DFT-r2SCAN run on GaIn5Pd6 (#65) finished: elastic constant (C11) = 189 GPa, elastic constant (C12) = 92.3 GPa, elastic constant (C13) = 124 GPa, elastic constant (C22) = 176 GPa, elastic constant (C23) = 115 GPa, elastic constant (C33) = 148 GPa
DFT-r2SCAN run on SC16 copper(I) chloride finished: elastic constant (C11) = 90.7 GPa, elastic constant (C12) = 53.5 GPa, elastic constant (C44) = 21.0 GPa
DFT-r2SCAN run on CrVB2 (#38) finished: volume = 8.6 Å³ per atom
r2SCAN+U run on SrVP2O8 (#12) finished: mean Bader charge (Sr) = 1.73 e, mean Bader charge (V) = 2.33 e, mean Bader charge (P) = 3.89 e, mean Bader charge (O) = -1.48 e
CCSD(T) embedded in RPA+ run on silicon nitride, Au hopping between interstitial positions, β-phase, singly positive (remark: this method missed its lab check) finished: migration barrier (along [0 0 1]) = 0.23 eV
DFT-r2SCAN run on Ta3As (I-4) finished: reflectance (450 nm) = 52 %, reflectance (550 nm) = 53 %, reflectance (633 nm) = 56 %, reflectance (650 nm) = 56 %
DFT-r2SCAN run on PdAgAu2 (Fm-3m) finished: states at Fermi level with spin-orbit coupling = 0.29 per eV per atom
r2SCAN+rVV10 run on Tl2Rb3Cl3F2 (#139) finished: electron effective mass = 1.30 electron masses
r2SCAN+U run on NiCoAsO6 (P-31c) finished: mean Bader basin volume (Ni) = 8.5 Å³, mean Bader basin volume (Co) = 6.5 Å³, mean Bader basin volume (As) = 5.8 Å³, mean Bader basin volume (O) = 10.7 Å³
r2SCAN with HSE06 band edges run on SrCa3Hf4O12 (Pm), Ca on Sr's site, in the growth that favours it most finished: formation energy with Fermi level in mid gap = -0.05 eV
DFT-r2SCAN run on Tm2OS2 (P21/c) finished: mean on site force constant (Tm) = 179 N/m, mean on site force constant (O) = 185 N/m, mean on site force constant (S) = 120 N/m
HSE06+D3 run on C2H9N4O4P (#9), at 1 gigapascals finished: calculated band gap = 6.55 eV
DFT-r2SCAN run on terbium dihydride (#225) finished: plasma frequency = 4.76 eV, rms Fermi velocity = 6.92 ×10⁵ m/s, resistivity times mean free path = 15.2 ×10⁻¹⁶ Ω m²
DFT-r2SCAN run on KMg3PdAs3O12 (#15) finished: electron density of states mass = 13 m_e, effective density of conduction states at 300 K = 1.2e+21 per cm³, distance to the next conduction band = 0.00 eV, hole mass = 1.8 m_e, hole density of states mass = 5.2 m_e, effective density of valence states at 300 K = 3e+20 per cm³
DFT-r2SCAN run on La3Zn2Al (P4/mmm) finished: shear modulus = 25.7 GPa, Young's modulus = 65.4 GPa, Poisson ratio = 0.27, density = 5.92 g/cm³, hydrostatic bulk modulus = 48.2 GPa, universal anisotropy index = 1.1
r2SCAN+U run on UGa2NaI8 (#10) finished: states at the Fermi level = 0.50 per eV per atom
r2SCAN+rVV10 run on NbN (10-11) (P-6m2)/TiO2 (110) (P42/mnm) interface, coincidence cell 4 finished: shortest distance across = 1.90 Å, interface dipole = -1.52 eV
DFT-PBEsol run on RuHfTe (#216) finished: lowest optical phonon at the zone centre (negative if imaginary) = 161.1 cm⁻¹
DFT-r2SCAN run on PdAgF5 (#71) finished: nearest neighbours (Pd–F) = 1.94 Å, nearest neighbours (Ag–F) = 2.11 Å
DFT-r2SCAN run on SrGeH6 (#225) finished: bulk modulus = 28 GPa
CAM-B3LYP+SOC run on Ti2In2O7 (#12), (001) biaxial strain, ε = -2% finished: lowest optical phonon at the zone centre (negative if imaginary) = 106.3 cm⁻¹
r2SCAN + spin-orbit coupling run on MgGaAlSe4 (I-4), holes finished: Seebeck coefficient at 900 K (doping 1e+18 per cm³) = 796 μV/K, Seebeck coefficient at 900 K (doping 1e+19 per cm³) = 598 μV/K, Seebeck coefficient at 900 K (doping 1e+20 per cm³) = 400 μV/K, Seebeck coefficient at 900 K (doping 1e+21 per cm³) = 209 μV/K
r2SCAN+rVV10 run on C9H12N2O2S (#4) finished: gap slope with pressure = -111 meV/GPa, calculated gap slope with log volume = 1.38 eV, calculated least direct gap slope with log volume = 0.98 eV, hydrostatic bulk modulus = 12.4 GPa
DFT-r2SCAN run on Ca2SiF8 (#12), for T = 600 K finished: frequency below which heat is carried (50%) = 79 cm-1, frequency below which heat is carried (90%) = 285 cm-1
DFT-r2SCAN run on silver fluoride (#194), (0001) biaxial strain, ε = +2.4% finished: lowest optical phonon at the zone centre (negative if imaginary) = 65.31 cm⁻¹
DFT-r2SCAN run on (1 0 1) cobalt monogermanide surface (#62), Ge-terminated, with Ge and 2 Co beneath finished: moment within spheres of topmost atoms (Co) = 1.14 μB
r2SCAN+U run on bismuth nickelate (#146) finished: hydrostatic bulk modulus = 115 GPa
DFT-r2SCAN run on BiPtMg2 (#123) finished: volume = 21.0 Å³ per atom
r2SCAN with hybrid band edges run on GaN–a-Hf0.9Zr0.1O2 interface (remark: a learned potential made the glass; this method failed a lab check: barrier for electrons) finished: electron barrier = 1.902 eV
r2SCAN+rVV10 run on Y4AsTe2S (#10) finished: permittivity at 633 nm (ε1) = 0.93, permittivity at 633 nm (ε2) = 7.5
r2SCAN+rVV10 run on ZrZn6Ba6S14 (#140), for T = 300 K finished: lattice thermal conductivity (a) = 0.88 W/(m K), lattice thermal conductivity (b) = 0.88 W/(m K), lattice thermal conductivity (c) = 1.7 W/(m K)
HSE06 + spin-orbit coupling run on BaZrGe2O7 (C2), holes finished: highest power factor over relaxation time (300 K) = 14 ×10¹⁰ W/(m K² s), highest power factor over relaxation time (600 K) = 24 ×10¹⁰ W/(m K² s), highest power factor over relaxation time (900 K) = 25 ×10¹⁰ W/(m K² s)